Calculated properties

1. Pd3In (P63/mmc): MS-B86bl DOS within ~0.4 eV of E_F 0.863 states/eV per atom
2. Zr₄AlFe₁₅Au₄ (R3m, no. 160): HSE06 hybrid DFT DOS within ~0.4 eV of E_F 0.431 states/eV per atom, spin polarization near the Fermi level -22.43 %, largest on-site spin moment 3.030 μ_B